First-principles data

K2MgCl4 in No. 139 / TDDFT on the F centre (PBE0, in an embedded cluster) / TDDFT ⟨E_abs⟩ of the F center: 2.77 eV / F-centre excitation energy (lowest band component, TD-DFT): 2.632 eV / TD-DFT splitting of the F-centre absorption band: 0.21 eV